Calculated properties

| Formula | Theory | Result |
|---|---|---|
| Cr(100)/AlP(110) interface | r²SCAN+rVV10 | shortest distance across 2.35 Å; interface dipole -0.956 eV |
| P63/mmc Dy(10-10) on F-43m ZnSe(110), fit 2 | r²SCAN+rVV10 | shortest distance across 2.70 Å; interface dipole -1.04 eV |
| Au(110)/CaGa₂As₂(112̄0) interface | r²SCAN+rVV10 | shortest distance across 2.49 Å; interface dipole 1.38 eV |
| trigonal SiO₂(011̄1)/SnSe₂(0001) interface | r²SCAN+rVV10 | shortest distance across 2.03 Å |
| Pd(100)/MgSe(100) interface | r²SCAN+rVV10 | shortest distance across 2.60 Å; interface dipole 1.60 eV |
| P3221 SiO2(01-11) on P21/c La2SiO5(010) | r²SCAN+rVV10 | shortest distance across 1.67 Å |
| Cu(110)/BaTe(100) interface, lattice match 2 | r²SCAN+rVV10 | shortest distance across 2.74 Å; interface dipole 1.71 eV |
| SrAl₄O₇(001)/BaS(100) interface | r²SCAN+rVV10 | shortest distance across 2.35 Å |
| Co₂Al₉(101)/AlGaAs₂(100) [zincblende (110)] interface | r²SCAN+rVV10 | shortest distance across 2.31 Å; interface dipole -0.38 eV |
| P4/nmm AgLaOS(001) on P42/mnm SnO2(110) | r²SCAN+rVV10 | shortest distance across 2.18 Å |
| TaNi₂(110)/WSe₂(0001) interface | r²SCAN+rVV10 | shortest distance across 2.37 Å; interface dipole 0.603 eV |
| Au(111)/Si₂N₂O(010) interface | r²SCAN+rVV10 | shortest distance across 2.22 Å; interface dipole -0.644 eV |
| TaP(103)/Bi₂Te₂S(0001) interface | r²SCAN+rVV10 | shortest distance across 3.06 Å |
| P63/mmc MnSb(10-10) on Fm-3m NaBr(110) | r²SCAN+rVV10 | shortest distance across 3.14 Å; interface dipole 1.00 eV |
| fcc Co(110)/Th₃P₄(110) interface | r²SCAN+rVV10 | shortest distance across 2.22 Å; interface dipole 0.32 eV |
| P-3m1 TiTe2(0001) on P63mc CdS(11-20) | r²SCAN+rVV10 | shortest distance across 3.45 Å; interface dipole -0.342 eV |